r2SCAN+rVV10 run on monoclinic Pd2RhTe6 (space group C2/m, #12) finished: Fermi-level DOS including spin-orbit effects = 0.35 per eV per atom
r2SCAN meta-GGA run on rhombohedral Ti3Rh4Cu (space group R-3m, #166) finished: V/N = 14.2 A^3/atom
r2SCAN meta-GGA run on LiMgPO4 (space group Pnma) (remark: without LO-TO splitting) finished: top zone-centre optical mode = 1152 cm⁻¹
r2SCAN meta-GGA run on orthorhombic RbBa2RuO5 (space group Immm, #71) finished: ΔE_hull = 14 meV/atom, cohesion energy = 4.92 eV atom⁻¹, mass per unit volume = 5.85 g cm⁻³
r2SCAN meta-GGA run on tetragonal CaInGa2 (space group P4/mmm, #123) finished: unscreened free-carrier plasma energy ħω_p = 7.68 eV, lowest principal unscreened plasma frequency = 7.59 eV, lowest plasmon frequency = 12.63 eV, LSPR quality factor −ε′/ε″ (λ = 633 nm) = 1.6, solar absorptance of an opaque sample = 17 %, visible transmittance T_vis at a film thickness of 10 nm = 20 %
r2SCAN meta-GGA run on monoclinic Zn5Ga7 (space group C2/m, #12) finished: mean Bader charge on zinc atoms = 0.08 e, mean Bader charge on gallium atoms = -0.05 e
HSE06 hybrid DFT run on Mg2Al3MoS8 (space group R-3m) finished: calculated smallest direct band-gap energy E_g,dir = 2.78 eV
r2SCAN meta-GGA run on perovskite-type CeRh3B finished: J_s = 0.027 T, spin polarization of the density of states at the Fermi level = 87 %
r2SCAN+rVV10 shifted to the HSE06 gap run on C11H11FO2 (space group P21) finished: refractive index extrapolated to infinite wavelength = 1.71, clamped-ion dielectric permittivity ε(∞) = 2.94, index of refraction n for 589 nm light = 1.75, long-wavelength Δn = 0.164, birefringence at a wavelength of 589 nm = 0.181, V_d = 30
r2SCAN + spin-orbit coupling run on trigonal MnAs2O6 (space group P-31m, #162) finished: magnetic anisotropy constant K = 0.0077 MJ/m³, MCA energy = 0.0045 meV per magnetic atom
r2SCAN meta-GGA run on rhombohedral Ga2Hf5N3 (space group R-3m, #166) finished: root mean square atomic displacement (Ga, ∥ c, 298 K) = 0.058 angstrom, √⟨u_⊥c²⟩ of Ga at 298 K = 0.105 angstrom, root mean square atomic displacement (Hf, ∥ c, 298 K) = 0.057 angstrom, √⟨u_⊥c²⟩ of Hf at 298 K = 0.053 angstrom, root mean square atomic displacement (N, ∥ c, 298 K) = 0.065 angstrom, √⟨u_⊥c²⟩ of N at 298 K = 0.061 angstrom
r2SCAN meta-GGA run on Ti8C3ON4 (space group R-3m) finished: E_f = -1.73 eV atom⁻¹